Calculated properties

According to r2SCAN+rVV10, Ag$_{2}$ZnSiTe$_{4}$ (#121) has a computed minimum direct energy gap of 0.49 eV and a computed electronic band gap E$_{g}$ with SOC included of 0.30 eV.

In the lab, undoped CdSnO3 (ilmenite, R-3) shows a band gap of 3.07 eV. According to PBEsol+D3(BJ), substitutional germanium on the oxygen site in ilmenite-type CdSnO$_{3}$ (1 in 24) has a computed largest E$_{g}$ near the Fermi energy of 1.242 eV and a computed E$_{gap}$ (HOMO-LUMO) of 0.050 eV.

At the r2SCAN + SOC level, CB electrons in AgAuIn$_{2}$O$_{4}$ (#187) (remark: The undoped crystal's own electrons and holes change the coefficient by 10 μV/K or more up to 10²⁰ per cm³ at 300 K, up to 10²⁰ at 600 K and up to 10²⁰ at 900 K, and the second set's often at heavier doping and lower temperature too. Those values, of which some even have their sign reversed, hang on the overlap, and on giving electrons and holes the same relaxation time. r2SCAN can close a real gap. HSE06 gives these bands a gap of 0.59 eV) shows a 900 K Seebeck coefficient when doped to 1e+18 carriers per cubic centimeter of 23 μV K⁻¹ and a 900 K Seebeck coefficient when doped to 1e+19 carriers per cubic centimeter of 20 μV K⁻¹.

At the DFT-r2SCAN level, Ca$_{4}$MgAu$_{5}$ (#123) shows a D(E$_{F}$) of 0.60 per eV per atom.

According to DFT-r2SCAN, TmAu$_{2}$ (#139) has an absorption cross section per unit volume of a small sphere in water from 400 to 700 nm of 18 μm²/μm³ and an absorption cross section per unit volume of a small sphere in water from 700 to 1350 nm of 7.1 μm²/μm³.

According to DFT-r2SCAN, Ca$_{2}$Ni$_{4}$Ge$_{3}$ (#64) has a computed electronic band gap of 0.0 eV.

According to r2SCAN+rVV10, In-Al-Sn-Ga-O glass (cation ratio In:Al:Sn:Ga = 73:13:8:6) (remark: a learned potential made the glass; this method failed its lab check; its conductivities tend to be low) has an Allen–Feldman thermal conductivity κ$_{AF}$ at 300 K of 0.774 W/(m·K) and a thermal diffusivity D at T = 300 K of 0.312 mm²/s.

At the DFT-r2SCAN level, Ni2AuZn8 (C2/m) shows a computed electronic band gap of 0.0 eV.